First-principles data

r2SCAN run on Fe2PtGa (P4/mmm) finished: Fe 3d partial density of states at the Fermi level per eV per Fe atom = 0.68, Pt 5d partial density of states at the Fermi level per eV per Pt atom = 0.31, Ga 4s partial density of states at the Fermi level per eV per Ga atom = 0.031, Ga 4p partial density of states at the Fermi level per eV per Ga atom = 0.29
r2SCAN run on LaCH (C2/m) finished: average volume per atom = 16 Å³ per atom
r2SCAN+rVV10 run on C15H12N6OPbS2 (P-1) finished: hole mass 6° off [01−1] = 5.0 m_0, mh at 6° to the (100) plane normal = 30 m_0
SevenNet-l3i5 (machine-learned potential) run on MgPdNiIn (F-43m) finished: Voigt–Reuss–Hill shear modulus = 17.90 GPa, Young's modulus (Voigt–Reuss–Hill average) = 51.03 GPa, elastic tensor component C11 = 118.5 GPa, elastic tensor component C12 = 112.1 GPa, elastic tensor component C44 = 45.54 GPa, Poisson's ratio (Voigt–Reuss–Hill average) = 0.426
r2SCAN run on Ni5Ir4Ga4 (I4/m) finished: N(EF) = 0.61 per eV per atom
r2SCAN+rVV10 run on AcCuTe2 (P2_1/c), (1 1 -1) facet finished: surface ionization potential (IP) = 4.8 eV
HSE12 run on Y6InBiC2 (Fm-3m) finished: average volume per atom = 24 Å³ per atom
r2SCAN run on ordered Mg0.2Zn0.8Se0.6Te0.4 (R3m) finished: electron band mass = 0.15 m_0
r2SCAN run on Ga2Al2B3Sb7 (I-4m2) finished: calculated density = 5.297 g/cm^3, nearest-neighbor distance averaged over all atoms = 2.459 angstrom, lattice parameter a = 4.048 angstrom, c lattice constant = 41.26 angstrom, average distance from the Sb site to its 4 nearest neighbors = 2.508 angstrom
BEEF-vdW run on Hf3VC2N2 (P4mm) (remark: doubtful: the cell isn't fully relaxed) finished: average volume per atom = 12 Å³ per atom
r2SCAN run on La3TaO7 (P-1) finished: single-crystal elastic constant C11 = 234 GPa, single-crystal elastic constant C12 = 104 GPa, single-crystal elastic constant C13 = 111 GPa, single-crystal elastic constant C22 = 209 GPa, single-crystal elastic constant C23 = 97.5 GPa, single-crystal elastic constant C33 = 277 GPa
r2SCAN+rVV10 run on Cd2ZnSe2S (Cmc2_1), (1 1 0) facet, ZnS-terminated, with CdSe beneath finished: E_surf = 0.5 J m-2
PBEsol run on MgSn3N (Pm-3m) finished: ΔHf = 0.3 eV per atom
r2SCAN+rVV10 with HSE06 band edges run on magnesium tungstate (010) [P2/c]/silica(100) [P4_12_12] heterojunction finished: ΔEv (film relative to the substrate) = -0.328 eV, ΔEc (film relative to the substrate) = -3.07 eV
r2SCAN run on LiSr3IrO6 (C2/c) finished: net magnetization = 0.0 μB per atom
r2SCAN run on ZnAl2Se2S2 (C2) finished: energy above the ground-state hull = 9 meV atom⁻¹, cohesive energy = 3.89 eV per atom, calculated density = 3.59 g/cm^3